Simulation summary

r²SCAN+rVV10 predicts that monoclinic Ba₂InBiO (P2₁/m) has an elastic stiffness C46 of 2.4 GPa.